Calculated properties

We ran dielectric-dependent PBE0 on amorphous PScO4 on GaN (remark: a learned potential made the glass) and found that its calculated insulator band gap is 8.21 eV. We ran dielectric-dependent PBE0 on InP covered by BaO (remark: a learned potential made the glass; this method failed its lab check) and found that its calculated insulator band gap is 3.696 eV. When InGaSb2 covered by Zn0.6Y0.4O0.73N0.31 is calculated with dielectric-dependent PBE0 (remark: a learned potential made the glass; this method failed its lab check), the calculated insulator band gap is 3.024 eV. We ran dielectric-dependent PBE0 on amorphous Sc2Sn2O7 on 4H-SiC (remark: a learned potential made the glass) and found that its calculated insulator band gap is 4.22 eV. We ran dielectric-dependent PBE0 on WSe2 monolayer covered by Zr0.7Ti0.3O1.22N0.52 (remark: a learned potential made the glass; this method failed its lab check) and found that its calculated insulator band gap is 3.715 eV. We ran dielectric-dependent PBE0 on InGaAs2 covered by AlBN2 (remark: a learned potential made the glass; this method failed its lab check) and found that its calculated insulator band gap is 4.652 eV. When Ge covered by Ga0.7Ti0.3O1.65 is calculated with dielectric-dependent PBE0 (remark: a learned potential made the glass; this method failed its lab check), the calculated insulator band gap is 5.225 eV.